RuSi2 (Fm-3m)
functional: r2SCAN
unit-cell volume (12 atoms): 179.7 Å³

cubic BaSrSn4 (F-43m)
functional: r2SCAN
unit cell volume: 763.9 Å³
number of formula units Z: 4
volume per atom: 31.83 Å³

inverse Heusler Fe2CoGa
functional: r2SCAN
cell volume V (16 atoms): 188.0 Å³
volume per atom: 11.75 Å³

TaMoO4 (P2/c)
functional: r2SCAN+rVV10
unit cell volume (Z = 2): 139.1 Å³

V2Fe2C (P4/nmm)
functional: r2SCAN
unit cell volume (Z = 2): 110.1 Å³
volume per atom: 11.01 Å³

orthorhombic Ba4FeO5 (Cmcm)
functional: PBE+U
unit cell volume (40 atoms): 803.2 Å³

Hg5Zn2Te7 (I-4m2)
functional: r2SCAN
unit cell volume: 935.5 Å³
number of formula units Z: 2

Zr6GaSi (Pm-3)
functional: SG4
conventional cell volume (8 atoms): 158.6 Å³
volume per atom: 19.83 Å³

orthorhombic GaAlP2 (Ima2)
functional: PBEsol
unit cell volume: 649.6 Å³
number of formula units Z: 8
volume per atom: 20.30 Å³

C14 Laves phase TaFe2
functional: r2SCAN0
cell volume: 171.2 Å³
number of atoms in the cell: 12

Zr2B2N (R-3m)
functional: r2SCAN
volume of the unit cell (hexagonal axes): 165.4 Å³
number of atoms in the cell: 15

tetragonal LiKSO4 (I-4)
functional: r2SCAN+D3(BJ)
cell volume (14 atoms): 216.3 Å³
volume per atom: 15.45 Å³

hexagonal Ni2TeSe (P-6m2)
functional: r2SCAN
volume of the unit cell: 70.20 Å³
number of formula units Z: 1
volume per atom: 17.55 Å³

hexagonal NaBC (P63/mmc)
functional: SevenNet-0 (machine-learned potential)
unit-cell volume (Z = 2): 58.49 Å³

GaAlNAs (P2221)
functional: PBE
cell volume V: 132.4 Å³
number of atoms in the cell: 8

orthorhombic BaZrTe3 (Pnma)
functional: HSE06
unit cell volume (Z = 4): 677.4 Å³